r2SCAN run on Na₃LiPu₃S₈ in No. 166 finished: absolute value of the spin moment μS at the Pu site (SOC included) = 3.78 μB
r2SCAN run on CrFe5Ir6 in Immm finished: absolute value of the spin moment μS at the Cr site (SOC included) = 2.56 μB, absolute value of the spin moment μS at the Fe site (SOC included) = 3.22 μB
r2SCAN run on Hf₃CoRh₂ in No. 123 finished: absolute value of the spin moment μS at the Co site (SOC included) = 1.62 μB
r2SCAN run on TlRuOsO₆ in No. 46 finished: absolute value of the spin moment μS at the Ru site (SOC included) = 1.05 μB, absolute value of the spin moment μS at the Os site (SOC included) = 0.48 μB
r²SCAN+U run on NiPdPuO₆ in No. 163 finished: absolute value of the spin moment μS at the Ni site (SOC included) = 1.68 μB, absolute value of the spin moment μS at the Pu site (SOC included) = 2.07 μB, net spin magnetisation including spin-orbit coupling = 3.90 μB per formula unit
r2SCAN run on Cs₂RbAmF₆ in No. 166 finished: absolute value of the spin moment μS at the Am site (SOC included) = 5.19 μB, net spin magnetisation including spin-orbit coupling = 5.83 μB per formula unit
r²SCAN+U+rVV10 run on Cs3Tl3VI8 in R-3m finished: absolute value of the spin moment μS at the V site (SOC included) = 2.74 μB
r2SCAN run on Fe2RhPd2Pt in Pmc21 finished: absolute value of the spin moment μS at the Fe site (SOC included) = 3.44 μB, absolute value of the spin moment μS at the Rh site (SOC included) = 0.95 μB, absolute value of the spin moment μS at the Pd site (SOC included) = 0.35 μB, absolute value of the spin moment μS at the Pt site (SOC included) = 0.45 μB, net spin magnetisation including spin-orbit coupling = 8.77 μB per formula unit
r²SCAN+U run on Nb₂WO₆ in No. 136 finished: absolute value of the spin moment μS at the Nb site (SOC included) = 0.26 μB, absolute value of the spin moment μS at the W site (SOC included) = 1.28 μB
r2SCAN run on La₃BiCu₂O₈ in No. 99 finished: absolute value of the spin moment μS at the Cu site (SOC included) = 0.46 μB
r2SCAN run on UOs₄B₄ in No. 142 finished: absolute value of the spin moment μS at the U site (SOC included) = 1.44 μB
r2SCAN run on Pd13Au3 in Amm2 finished: absolute value of the spin moment μS at the Pd site (SOC included) = 0.30 μB, net spin magnetisation including spin-orbit coupling = 3.83 μB per formula unit
r²SCAN+rVV10 run on K₃LaU₂S₆ in No. 12 finished: absolute value of the spin moment μS at the U site (SOC included) = 2.42 μB, net spin magnetisation including spin-orbit coupling = 5.77 μB per formula unit
r²SCAN+rVV10 run on CsCaNpCl₆ in No. 163 finished: absolute value of the spin moment μS at the Np site (SOC included) = 3.55 μB, net spin magnetisation including spin-orbit coupling = 3.87 μB per formula unit
r2SCAN run on LaScSn in No. 129 finished: absolute value of the spin moment μS at the La site (SOC included) = 0.35 μB, absolute value of the spin moment μS at the Sc site (SOC included) = 0.63 μB, net spin magnetisation including spin-orbit coupling = 1.86 μB per formula unit
r2SCAN run on Na4NpO5 in I4/m finished: absolute value of the spin moment μS at the Np site (SOC included) = 0.91 μB
r2SCAN run on VCr2Ir5 in Immm finished: absolute value of the spin moment μS at the V site (SOC included) = 0.27 μB, net spin magnetisation including spin-orbit coupling = 0.73 μB per formula unit
r2SCAN run on Na₂Ni₂NpS₄ in No. 12 finished: absolute value of the spin moment μS at the Ni site (SOC included) = 0.84 μB, absolute value of the spin moment μS at the Np site (SOC included) = 2.83 μB
r2SCAN run on MnAu in No. 123 finished: absolute value of the spin moment μS at the Mn site (SOC included) = 4.20 μB
r²SCAN+U run on Eu2Cu(SO4)2(TeO3)2 in P-1 finished: absolute value of the spin moment μS at the Eu site (SOC included) = 5.96 μB, absolute value of the spin moment μS at the Cu site (SOC included) = 0.71 μB, net spin magnetisation including spin-orbit coupling = 12.95 μB per formula unit
r2SCAN run on Pu₄Cl₅F₄ in No. 87 finished: absolute value of the spin moment μS at the Pu site (SOC included) = 4.81 μB, net spin magnetisation including spin-orbit coupling = 22.45 μB per formula unit
r2SCAN run on Sr₄Ce₃PuN₈ in No. 166 finished: absolute value of the spin moment μS at the Pu site (SOC included) = 3.46 μB, net spin magnetisation including spin-orbit coupling = 3.83 μB per formula unit
r²SCAN+U run on BaPuF₅ in No. 123 finished: absolute value of the spin moment μS at the Pu site (SOC included) = 4.32 μB
r²SCAN+U run on MnRhSnO₆ in No. 102 finished: absolute value of the spin moment μS at the Mn site (SOC included) = 2.65 μB, absolute value of the spin moment μS at the Rh site (SOC included) = 0.50 μB, net spin magnetisation including spin-orbit coupling = 2.01 μB per formula unit
r2SCAN run on TiIrGe in No. 187 finished: absolute value of the spin moment μS at the Ti site (SOC included) = 0.42 μB
r2SCAN run on Ca₂Ir₂O₇ in No. 227 finished: absolute value of the spin moment μS at the Ir site (SOC included) = 0.00 μB, net spin magnetisation including spin-orbit coupling = 0.00 μB per formula unit
r²SCAN+rVV10 run on NaBi₂USe₆ in No. 146 finished: absolute value of the spin moment μS at the U site (SOC included) = 1.20 μB, net spin magnetisation including spin-orbit coupling = 0.94 μB per formula unit
r²SCAN+rVV10 run on Rb4Ce3PuSe8 in R-3m finished: absolute value of the spin moment μS at the Ce site (SOC included) = 1.00 μB, absolute value of the spin moment μS at the Pu site (SOC included) = 4.66 μB, net spin magnetisation including spin-orbit coupling = 5.84 μB per formula unit
r2SCAN run on Hf2NbMn8Al in P3m1 finished: absolute value of the spin moment μS at the Hf site (SOC included) = 0.16 μB, absolute value of the spin moment μS at the Nb site (SOC included) = 0.25 μB
r²SCAN+rVV10 run on Li₄Y₃NpTe₈ in No. 166 finished: absolute value of the spin moment μS at the Np site (SOC included) = 3.64 μB, net spin magnetisation including spin-orbit coupling = 3.88 μB per formula unit
r2SCAN run on TiTa₂Mn₃ in No. 123 finished: absolute value of the spin moment μS at the Ti site (SOC included) = 0.26 μB, net spin magnetisation including spin-orbit coupling = 0.52 μB per formula unit
r²SCAN+rVV10 run on Cs2Au2VTe4 in C222 finished: absolute value of the spin moment μS at the V site (SOC included) = 1.48 μB, net spin magnetisation including spin-orbit coupling = 1.02 μB per formula unit